Calculated properties

AlBiSr2O6 (space group I4/m) / r2SCAN + spin-orbit coupling / valence-band spin splitting: 0.00 meV / valence-band spin-splitting coefficient α: 0.00 eV Å / magnitude of the conduction-band spin splitting: 0.00 meV / linear spin-splitting coefficient of the conduction band: 0.00 eV Å